Crystal  Symmetry  Method  VLT (10 nm film) [%]  Hyperbolic window width [eV]  Average imaginary part of the interband relative permittivity (800–2500 nm)
LaTh4Se5  C2/m  r²SCAN+rVV10  64  0.00  27